compound; space group; system; theory; strain perpendicular to the (0001) plane [%]
InAl2P2Sb; P3m1; +3.6% (0001) biaxial strain; DFT-r2SCAN; -1.703
BaCrF6; R-3m; +0.5% (0001) biaxial strain; DFT-r2SCAN; -0.238
Cs2Y2S3Te; P3m1; -4.5% (0001) biaxial strain; DFT-r2SCAN; 2.494
Sc5Al2N7; R-3m; +1% biaxial strain in the (0001) plane; DFT-r2SCAN; -0.372
ZrSnPtS6; P3m1; -0.5% (0001) biaxial strain; HSE06+D3; 0.436
ZnS; P63mc; +1% (0001) biaxial strain; DFT-r2SCAN; -0.568